When wurtzite GaP [P63mc] is calculated with r2SCAN, the phonon entropy at 50 K is 4.0 J/(mol K), the phonon entropy at 100 K is 14.2 J/(mol K), the phonon entropy at 200 K is 35.0 J/(mol K), the phonon entropy at 298 K is 51.2 J/(mol K), the phonon entropy at 600 K is 83.4 J/(mol K) and the phonon entropy at 1000 K is 108.4 J/(mol K). Measurements on GaP (F-43m) find a standard entropy of 53.2 J/(mol K) (298 K).

When Hg2P3Cl [C2/c] is calculated with r2SCAN, the phonon entropy at 50 K is 42.0 J/(mol K), the phonon entropy at 100 K is 91.2 J/(mol K), the phonon entropy at 200 K is 163.8 J/(mol K), the phonon entropy at 298 K is 215.4 J/(mol K), the phonon entropy at 600 K is 313.8 J/(mol K) and the phonon entropy at 1000 K is 388.8 J/(mol K).

We ran r²SCAN+rVV10 on monoclinic C₇H₅Br₂O₂Re [No. 11] and found that its phonon entropy at 50 K is 53 J/(mol K), its phonon entropy at 100 K is 117 J/(mol K), its phonon entropy at 200 K is 214 J/(mol K), its phonon entropy at 298 K is 289 J/(mol K), its phonon entropy at 600 K is 468 J/(mol K) and its phonon entropy at 1000 K is 636 J/(mol K).

We ran r2SCAN on ZnGeO3 [C2/c] and found that its phonon entropy at 50 K is 6.0 J/(mol K), its phonon entropy at 100 K is 24.0 J/(mol K), its phonon entropy at 200 K is 63.5 J/(mol K), its phonon entropy at 298 K is 97.0 J/(mol K), its phonon entropy at 600 K is 170.5 J/(mol K) and its phonon entropy at 1000 K is 230.5 J/(mol K).

We ran r2SCAN on monoclinic La₃Ni₄Ga₂ [No. 12] and found that its phonon entropy at 50 K is 55.8 J/(mol K), its phonon entropy at 100 K is 153.0 J/(mol K), its phonon entropy at 200 K is 287.1 J/(mol K), its phonon entropy at 298 K is 371.7 J/(mol K), its phonon entropy at 600 K is 526.5 J/(mol K) and its phonon entropy at 1000 K is 639.9 J/(mol K).

We ran r²SCAN+U on triclinic CuFeP₂O₇ [No. 1] and found that its phonon entropy at 50 K is 19 J/(mol K), its phonon entropy at 100 K is 57 J/(mol K), its phonon entropy at 200 K is 135 J/(mol K), its phonon entropy at 298 K is 200 J/(mol K), its phonon entropy at 600 K is 350 J/(mol K) and its phonon entropy at 1000 K is 478 J/(mol K).

We ran r2SCAN on rhombohedral Gd₄Si₃S₁₂ [No. 161] and found that its phonon entropy at 50 K is 66 J/(mol K), its phonon entropy at 100 K is 184 J/(mol K), its phonon entropy at 200 K is 393 J/(mol K), its phonon entropy at 298 K is 549 J/(mol K), its phonon entropy at 600 K is 857 J/(mol K) and its phonon entropy at 1000 K is 1092 J/(mol K).

When monoclinic CuZrF₆·4H₂O [No. 14] is calculated with r²SCAN+rVV10, the phonon entropy at 50 K is 38 J/(mol K), the phonon entropy at 100 K is 110 J/(mol K), the phonon entropy at 200 K is 246 J/(mol K), the phonon entropy at 298 K is 354 J/(mol K), the phonon entropy at 600 K is 594 J/(mol K) and the phonon entropy at 1000 K is 798 J/(mol K).